Task: estimate the DFT-r2SCAN result for La3Ga4Ge4 in Immm.
Answer: CIE L* 80, a* 0.00, b* value 5 and chroma C* 5

Task: estimate the r2SCAN with HSE06 band edges result for antisite Al on the Si sublattice in anorthite (CaAl₂Si₂O₈) in P-1, No. 2 (Wyckoff site 2i, x = 0.4, y = 0.76, z = 0.45).
Answer: ZPL (e⁻ capture at q = 0) 5.30 eV